[rVV10] AsOF (P21): cell volume (Z = 2) = 99.32 Å³
[DFT (PBEsol)] delta′-NbN (#194): volume of the conventional unit cell (Z = 2) = 41.78 Å³
[DFT (r2SCAN)] Co5Au2Al6 intermetallic (#139): volume of the conventional unit cell (26 atoms) = 326.8 Å³, volume per atom = 12.57 Å³
[PET-MAD-S 1.6 (machine-learned potential)] Th2Si (I4/mcm): cell volume (Z = 4) = 316.6 Å³
[CHGNet 0.3.0+D3(BJ) (machine-learned potential)] KLu2FeO6 (R-3): unit-cell volume (hexagonal axes, Z = 3) = 413.6 Å³
[hybrid DFT (HSE06)] melilite-type Sr2CdGe2OS6: unit cell volume = 583.2 Å³, number of formula units Z = 2, volume per atom = 24.30 Å³
[r2SCAN+U] copper aluminum oxide (CuAl2O4) (#122): unit-cell volume (Z = 4) = 297.1 Å³
[CHGNet 0.3.0 (machine-learned potential)] iron nickel boride (FeNiB2) (#38): volume of the unit cell (8 atoms) = 64.37 Å³
[DFT (r2SCAN)] MgScHf intermetallic (#107): unit-cell volume (6 atoms) = 137.5 Å³
[hybrid DFT (HSE06)] calcium manganese oxide (CaMn3O4) (#31): unit cell volume = 226.2 Å³, number of atoms in the cell = 16
[DFT (LDA)] SnGeSeS3 (Pm): cell volume = 127.1 Å³, number of atoms in the cell = 6
[DFT (PBEsol)] HfZr2Cu intermetallic (#123): conventional cell volume (Z = 1) = 77.26 Å³